{"compound": "Co2C", "space_group": "Pnnm", "method": "r²SCAN", "cell volume (Z = 2) [Å³]": 53.69}
{"compound": "RbPt2O3", "space_group": "R-3m", "method": "r²SCAN", "cell volume (hexagonal axes, 36 atoms) [Å³]": 628.2}
{"compound": "MnFeB3", "space_group": "Cmcm", "method": "MACE-MPA-0 (machine-learned potential)", "cell volume (20 atoms) [Å³]": 147.3}
{"compound": "Sr2AgSb", "space_group": "R-3m", "method": "GGA-PBEsol", "cell volume (hexagonal axes, 12 atoms) [Å³]": 359.2, "volume per atom [Å³]": 29.93}
{"compound": "SrGeSO6", "space_group": "P312", "method": "BEEF-vdW", "cell volume (Z = 1) [Å³]": 110.0}
{"compound": "NaCo2O4", "space_group": "P21/m", "method": "r²SCAN+U", "cell volume [Å³]": 151.5, "number of formula units Z": 2}
{"compound": "Rb4GeO4", "space_group": "P-1", "method": "r²SCAN", "cell volume [Å³]": 381.1, "number of formula units Z": 2}
{"compound": "PbSiP2", "space_group": "P3m1", "method": "SevenNet-l3i5+D3(BJ) (machine-learned potential)", "cell volume [Å³]": 98.84, "number of atoms in the cell": 4, "volume per atom [Å³]": 24.71}
{"compound": "AgP4Br", "space_group": "P2_1", "method": "r²SCAN", "cell volume (Z = 2) [Å³]": 276.6, "volume per atom [Å³]": 23.05}
{"compound": "CsTlZn2P2", "space_group": "P-3m1", "method": "r²SCAN", "cell volume [Å³]": 155.1, "number of formula units Z": 1}
{"compound": "PdPt2Ni12", "space_group": "C2/m", "method": "GGA-PBE", "cell volume (Z = 2) [Å³]": 362.8}
{"compound": "Ta4Os2NiPdSn4", "space_group": "I-4", "method": "PET-OMat-S+D3(BJ) (machine-learned potential)", "cell volume (Z = 2) [Å³]": 463.9}
{"compound": "LaAgCdAs2", "space_group": "P3m1", "method": "SCAN", "cell volume (5 atoms) [Å³]": 120.0, "volume per atom [Å³]": 24.00}
{"compound": "KIn3S4", "space_group": "I422", "method": "r²SCAN+rVV10", "cell volume (16 atoms) [Å³]": 396.0}
{"compound": "AgBeAlTe3", "space_group": "C222_1", "method": "r²SCAN+rVV10", "cell volume [Å³]": 661.7, "number of atoms in the cell": 24}
{"compound": "TaNbW2S2O6", "space_group": "Cm", "method": "GGA-PBE", "cell volume [Å³]": 319.6, "number of formula units Z": 2}
{"compound": "Tm2S3", "space_group": "Ia-3", "method": "MS2", "cell volume (80 atoms) [Å³]": 1929}
{"compound": "cubic CaTiO3", "space_group": "Pm-3m", "method": "AFQMC", "cell volume [Å³]": 57.01, "number of atoms in the cell": 5}
{"compound": "YCrF6", "space_group": "R-3", "method": "r²SCAN", "cell volume (hexagonal axes, 24 atoms) [Å³]": 405.5}
{"compound": "Zr2AuB2", "space_group": "Cmmm", "method": "r²SCAN", "cell volume [Å³]": 142.8, "number of formula units Z": 2}
{"compound": "ordered Sr2.5Ca0.5Ag2Zn", "space_group": "C2/m", "method": "r²SCAN+D4", "cell volume [Å³]": 680.7, "number of atoms in the cell": 24}
{"compound": "Lu2S2Se", "space_group": "Immm", "method": "r²SCAN+SOC", "cell volume [Å³]": 255.6, "number of atoms in the cell": 10, "volume per atom [Å³]": 25.56}
{"compound": "MgBe2Te3", "space_group": "Cc", "method": "PET-OMAD-S (machine-learned potential)", "cell volume [Å³]": 609.8, "number of atoms in the cell": 24}
{"compound": "FeAuSb4", "space_group": "P21/c", "method": "MACE-MPA-0 (machine-learned potential)", "cell volume [Å³]": 274.7, "number of formula units Z": 2}
{"compound": "HfSiO4", "space_group": "F-43m", "method": "SCAN", "cell volume (Z = 4) [Å³]": 541.7}
{"compound": "RbOsF6", "space_group": "R-3m", "method": "GGA-PBEsol", "cell volume (hexagonal axes) [Å³]": 405.9, "number of atoms in the cell": 24}
{"compound": "Hf6InBi", "space_group": "Pm-3", "method": "r²SCAN", "cell volume (Z = 1) [Å³]": 175.4, "volume per atom [Å³]": 21.92}
{"compound": "YRhC2", "space_group": "Amm2", "method": "r²SCAN", "cell volume (8 atoms) [Å³]": 106.7}
{"compound": "Hf6CoSn2", "space_group": "P-62m", "method": "r²SCAN", "cell volume [Å³]": 184.9, "number of atoms in the cell": 9}
{"compound": "TlAlH4", "space_group": "I4/mcm", "method": "GGA-PBE", "cell volume (24 atoms) [Å³]": 293.4}
{"compound": "Sr6Al2O", "space_group": "Fm-3m", "method": "TM", "cell volume (Z = 4) [Å³]": 1164}
{"compound": "AlSeI", "space_group": "Pca2_1", "method": "r²SCAN+rVV10", "cell volume (12 atoms) [Å³]": 389.3, "volume per atom [Å³]": 32.44}